Crystal & Space group & Case & Functional & Result \\
\hline
CuPt-ordered InAs$_{0.5}$P$_{0.5}$ & - & at 600 K & r²SCAN+rVV10 & cubic force at classical thermal amplitudes (% of harmonic) 25; four-phonon scattering as a percentage of all scattering of heat-carrying phonons 43; percent of lattice heat conduction due to interband phonon tunneling 1 \\
SrIr$_{4}$In$_{2}$Ge$_{4}$ & I$\bar{4}$2m & - & r²SCAN & bulk elastic modulus 145 GPa \\
K$_{2}$Pt(NO$_{2}$)$_{4}$Br$_{2}$ & P2$_{1}$/c & - & r²SCAN & stiffness matrix element C$_{44}$ 11.9 GPa; stiffness matrix element C$_{55}$ 12.3 GPa; stiffness matrix element C$_{66}$ 7.0 GPa; stiffness matrix element C$_{15}$ 1.8 GPa; stiffness matrix element C$_{25}$ 0.2 GPa; stiffness matrix element C$_{35}$ 2.4 GPa \\
Sc$_{2}$S$_{3}$ & Fddd & at 0.5 GPa & HSE & longest Sc–neighbour distance in the first coordination sphere 2.603 Å; ΔV/V$_{0}$ -0.811 % \\
PdAgSb$_{6}$ & C2/m & - & r²SCAN+rVV10 & palladium electric field gradient (V$_{zz}$) 0.63 ×10²¹ V/m²; EFG asymmetry parameter η at the Pd site 0.69; magnitude of C$_{Q}$(Pd) 10.0 MHz; position of the highest-frequency peak in the palladium NQR spectrum 2.78 MHz; silver electric field gradient (V$_{zz}$) 2.56 ×10²¹ V/m²; EFG asymmetry parameter η at the Ag site 0.22 \\
Fe$_{5}$SiB$_{2}$ & I4/mcm & at 300 K & r²SCAN & cubic force at classical thermal amplitudes (% of harmonic) 14; four-phonon scattering as a percentage of all scattering of heat-carrying phonons 5; percent of lattice heat conduction due to interband phonon tunneling 2 \\
Ca2ScPt2 & C2/c & - & r²SCAN & electron occupation of the 3d subshell per scandium atom 1.8; E$_{F}$-referenced center of mass of the occupied Sc 3d partial DOS -2.38 eV; electron occupation of the 5d subshell per platinum atom 9.3; E$_{F}$-referenced center of mass of the occupied Pt 5d partial DOS -3.48 eV \\
In$_{5}$P$_{3}$Te$_{3}$ & Pmm2 & - & r²SCAN+rVV10 & electronic DOS at the Fermi energy 0.005 per eV per atom \\